time-dependent LDA run on chalcopyrite BeSiN₂ finished: main EELS peak energy (TDDFT) = 24.1 eV